Simulation summary

formula	space group	method	remark	net moment [μB/formula unit]
orthorhombic intermetallic CoCu	Pmm2, No. 25	LAK	another spin order may be lower	1.87